{"compound": "tetragonal Au6CaP2", "space_group": "I4/mmm", "method": "r2SCAN+rVV10", "magnetic moment [μB per formula unit]": 0.00}